Computed values

r2SCAN predicts that HfMoN (hafnium molybdenum nitride) [I$\bar{4}$m2] has a volume of the unit cell of 160.2 Å³ and a number of atoms in the cell of 12.

r2SCAN+rVV10 predicts that ReIn2H5 [I4mm] has a unit cell volume of 214.1 Å³ and a number of atoms in the cell of 16.

r2SCAN predicts that GdH$_3$ (gadolinium(III) hydride) [P6$_3$/mmc] has a unit cell volume of 80.32 Å³ and a number of atoms in the cell of 8.

PET-OMAD-S (machine-learned potential) predicts that Ruddlesden-Popper distrontium titanate has a volume of the unit cell of 187.1 Å³, a number of atoms in the cell of 14 and a volume per atom of 13.37 Å³.

r2SCAN+rVV10 gives C$_{14}$H$_{10}$F$_6$N$_6$ [C2/c] a unit cell volume of 1391 Å³ and a number of formula units Z of 4.

PET-MAD-S 1.6 (machine-learned potential) predicts that TiNbC$_2$ (titanium niobium carbide) [P4/mmm] has a volume of the unit cell (Z = 1) of 43.11 Å³.

PBEsol predicts that the Sr-Li-Pt compound SrLi$_2$Pt [Cmcm] has a unit cell volume of 351.9 Å³ and a number of atoms in the cell of 16.

r2SCAN predicts that Zr2FeRu [P4/mmm] has a unit-cell volume of 67.08 Å³ and a number of formula units Z of 1.

PET-MAD-S 1.6 (machine-learned potential) gives CuSnP2 [I-42d] a unit cell volume (Z = 4) of 337.8 Å³ and a volume per atom of 21.11 Å³.

PBEsol predicts that CaMgSb (calcium magnesium antimonide) [I4/mmm] has a unit cell volume (Z = 4) of 312.9 Å³.

PBEsol gives the Ag-Mg compound AgMg$_3$ [P6$_3$/mmc] a cell volume of 156.0 Å³, a number of atoms in the cell of 8 and a volume per atom of 19.50 Å³.

r2SCAN+rVV10 predicts that Na$_2$Ni$_3$O$_6$ (sodium nickel oxide) [C2/m] has a cell volume V (22 atoms) of 224.4 Å³.

r2SCAN+rVV10 predicts that YSb [F-43m] has a cell volume V of 329.7 Å³ and a number of atoms in the cell of 8.

rVV10 gives anatase-type SnO2 [I41/amd] a cell volume (Z = 4) of 172.3 Å³ and a volume per atom of 14.36 Å³.

PBE+D3(BJ) predicts that VSnS$_4$ (vanadium tin sulfide) [P3m1] has a conventional cell volume (6 atoms) of 119.1 Å³ and a volume per atom of 19.85 Å³.

r2SCAN predicts that CdGa$_4$P$_4$S [R3m] has a unit cell volume (hexagonal axes, 30 atoms) of 633.3 Å³.

rev-vdW-DF2 predicts that GeIBr$_2$ [C2/m] has a cell volume (Z = 4) of 604.5 Å³.

rev-vdW-DF2 gives 1T-PtSe2 [P-3m1] a volume of the conventional unit cell (3 atoms) of 63.30 Å³.

r2SCAN predicts that Na$_5$LiSi$_2$O$_7$ [P1] has a volume of the conventional unit cell (Z = 1) of 181.1 Å³.

PBEsol predicts that Al$_6$As$_3$Sb$_2$Bi [C2/m] has a cell volume of 502.5 Å³ and a number of atoms in the cell of 24.

r2SCAN gives KLiTa$_2$O$_6$ (potassium lithium tantalum oxide) [R3] a cell volume V (hexagonal axes) of 371.1 Å³ and a number of atoms in the cell of 30.

PBEsol gives PbGeSSe [Pmn2$_1$] a unit-cell volume of 191.0 Å³, a number of atoms in the cell of 8 and a volume per atom of 23.88 Å³.

HSE06 predicts that the Ir-Ni-Cu compound IrNiCu$_4$ [P4/mmm] has a volume of the conventional unit cell of 72.59 Å³ and a number of atoms in the cell of 6.

r2SCAN gives Hf3Ru4Zn [R-3m] a unit cell volume (hexagonal axes) of 382.6 Å³ and a number of atoms in the cell of 24.